compound, symmetry, case, theory, remark, result
tetragonal FeRuIr2, P4/mmm, -, r²SCAN, -, NN Fe–Ir separation 2.63 Å; NN Ru–Ir separation 2.69 Å
monoclinic Rb3HoAc2Te6, C2/m, -, r²SCAN+rVV10, -, NN Ho–Te separation 3.12 Å; NN Ac–Te separation 3.32 Å; NN Rb–Te separation 3.61 Å
triclinic C20H32Cl9In3P4, P1, -, r²SCAN + spin-orbit coupling, -, magnitude of the valence-band spin splitting 0.00 meV; conduction band spin-splitting energy 0.00 meV
Rh3Pt7, C2/m, -, r²SCAN, -, saturation magnetisation μ_0M_s 0.44 T; degree of spin polarisation at the Fermi energy 3 %
rhombohedral SnGe3S4, R3, -, HSEsol, -, net magnetization 0.0 μB/atom
AlSiO3, P-31m, holes, r²SCAN + spin-orbit coupling, -, thermopower at 600 K for a doping level of 1e+18 cm⁻³ 632 μV K⁻¹; thermopower at 600 K for a doping level of 1e+19 cm⁻³ 435 μV K⁻¹; thermopower at 600 K for a doping level of 1e+20 cm⁻³ 246 μV K⁻¹; thermopower at 600 K for a doping level of 1e+21 cm⁻³ 115 μV K⁻¹
cubic MgCd3Te4, P-43m, -, r²SCAN+rVV10, -, calculated VBM–CBM gap 1.6 eV
"O-Ge glass (33.3 at.% Ge, balance O)", -, "Cu interstitial (Cu_{i}), mean across sites", r²SCAN, the same calculation in HSE06 failed its lab check; a learned potential made the glass, (+2/+1) defect level above the top of the valence band 0.70 eV; (+1/0) defect level above the top of the valence band 3.47 eV; (0/-1) defect level above the top of the valence band 3.12 eV; (+1/-1) defect level above the top of the valence band 3.29 eV
BaCo2(AsO4)2, R-3, -, r²SCAN+U, -, barium electric field gradient (Vzz) 10.1 ×10²¹ V/m²; Ba quadrupolar asymmetry parameter ηQ 0.00; magnitude of CQ(Ba) 57.4 MHz; position of the highest-frequency peak in the barium NQR spectrum 28.7 MHz; cobalt electric field gradient (Vzz) 10.5 ×10²¹ V/m²; Co quadrupolar asymmetry parameter ηQ 0.00
B1 LiF(100) covered by orthorhombic AlInN2(100) [wurtzite (11-20)], -, -, r²SCAN+rVV10, -, work per unit area to separate the interface into two free surfaces 0.755 J m⁻²; minimum interfacial distance 1.96 Å; interface dipole 2.54 eV
trigonal La2O2Se, P-3m1, -, r²SCAN+rVV10, -, E_f -3.4 eV atom⁻¹
orthorhombic MnPd14Te, Amm2, -, r²SCAN, -, magnitude of ms(Mn) with SOC 4.17 Bohr magnetons; net spin moment μS from a spin-orbit calculation 1.40 μB per formula unit
monoclinic ScW2Mo8, C2/m, -, r²SCAN, "metallic, and in good metals electrons carry most of the heat", B/G ratio 2.16; longitudinal sound velocity 5.93 km/s; transverse elastic wave velocity vt 3.17 km/s; average elastic wave velocity vm 3.54 km/s; Debye temperature θD 418 K; lower limit of lattice thermal conductivity 1.1 W m-1 K-1
MoZn3, P63/mmc, "(0001) surface, 6.6 Å film", PBEsol, -, calculated VBM–CBM gap 0.0 eV
rhombohedral Cs2TlAl3F12, R-3m, -, r²SCAN, -, E_hull 0.0 meV atom⁻¹; cohesive energy per atom 4.90 eV atom⁻¹; ρ_calc 4.68 g cm⁻³; heat of formation with spin-orbit effects included -3.514 eV atom⁻¹
monoclinic Ba2SiS4, P21/m, absolute temperature 300 K, r²SCAN+rVV10, -, median phonon mean free path for heat conduction 23 nm; median heat-carrier speed 2.0 km/s; median lifetime of heat-carrying phonons 9.7 ps
orthorhombic Y6Zn5In, Immm, -, r²SCAN, -, average atomic basin volume of yttrium from Bader analysis 17.7 Å3; average atomic basin volume of zinc from Bader analysis 27.9 Å3; average atomic basin volume of indium from Bader analysis 34.4 Å3
hexagonal CaCo3Si2, P6/mmm, -, r²SCAN, -, Drude plasma frequency 4.01 eV; rms electron group velocity at EF 4.34 ×10⁵ m/s; product of electrical resistivity ρ and carrier mean free path λ 14.4 ×10⁻¹⁶ Ω m²; min. plasma freq. 2.52 eV; largest principal plasma frequency 5.96 eV; resistivity–mean free path product along the best axis 7.35 ×10⁻¹⁶ Ω m²
tetragonal CrFe3Ni12, P4/mmm, -, r²SCAN, -, chromium electric field gradient (Vzz) -0.69 ×10²¹ V/m²; Cr quadrupolar asymmetry parameter ηQ 0.00; magnitude of CQ(Cr) 2.52 MHz; position of the highest-frequency peak in the chromium NQR spectrum 1.26 MHz
LaScSe2, -, "thin (11-20)-oriented layer, film thickness ~12 Å, plane indexed on the ordered lattice, Lu replacing the outermost La atoms", HSE06, -, work function Φ 2.9 eV
hexagonal Sc6NiP2, P-62m, -, r²SCAN, -, C_abs/V of a small sphere in water (400–700 nm) 18 μm²/μm³; C_abs/V of a small sphere in water (700–1350 nm) 6.0 μm²/μm³
tetragonal Zn2GeSe4, I-4, -, r²SCAN, signs depend on the cell's orientation, second-order nonlinear coefficient d14 51.3 pm/V; second-order nonlinear coefficient d31 -9.20 pm/V
monoclinic Ti2SSeTe2, Pm, -, optB88-vdW, -, density of electronic states g(E) within roughly 0.2 eV on either side of the Fermi level 0.383 states/eV per atom
monoclinic HfTe3(10-1) deposited on tetragonal CuGaSe2(110), -, -, r²SCAN+rVV10 with HSE06 band edges, this method failed a lab check: a barrier's change between two metals on one substrate, Schottky barrier Φn 0.77 eV; Schottky barrier Φp 0.60 eV
CaMgPN3, Cm, 1 + 1 superlattice, PBEsol+D3(BJ), -, reciprocal of the direction-averaged inverse hole effective mass 2.836 m0
SrIrAl, P4/nmm, -, r²SCAN, -, N_4d(EF) of Sr in states/(eV·Sr atom) 0.24; N_5d(EF) of Ir in states/(eV·Ir atom) 0.29; N_3p(EF) of Al in states/(eV·Al atom) 0.33
C9H10N4S2, P-1, "N vacancy, site 2i at 0.39 0.29 0.87", HSE06, -, (+1/0) defect level above the top of the valence band 0.94 eV; (+1/0) defect level below the bottom of the conduction band 3.27 eV; (0/-1) defect level above the top of the valence band 1.51 eV; (0/-1) defect level below the bottom of the conduction band 2.70 eV
cubic RuPtP, F-43m, -, PBEsol+DMFT, -, largest local d moment surviving at long times in the paramagnet 0.054 Bohr magnetons; largest unscreened (instantaneous) d-shell local moment 1.458 Bohr magnetons; quasiparticle mass enhancement 1/Z 1.106
rhombohedral Sc3InSe3S3, R3, "(1,1) superlattice", HSE06, -, E_f -1.6 eV atom⁻¹
TcCl2F5, P-1, -, r²SCAN+rVV10, -, me* 7.70 m0
tetragonal Y2AgAu3Zn4, P-4m2, -, r²SCAN, -, average atomic basin volume of yttrium from Bader analysis 16.5 Å3; average atomic basin volume of silver from Bader analysis 19.8 Å3; average atomic basin volume of gold from Bader analysis 26.0 Å3; average atomic basin volume of zinc from Bader analysis 15.4 Å3
Pt4Cu2In2B, I4/mmm, -, r²SCAN, -, imaginary part of the interband dielectric function at 0.5 eV 31; imaginary part of the interband dielectric function at 0.75 eV 34; imaginary part of the interband dielectric function at 1 eV 24; imaginary part of the interband dielectric function at 1.25 eV 15; imaginary part of the interband dielectric function at 1.5 eV 12; imaginary part of the interband dielectric function at 2 eV 15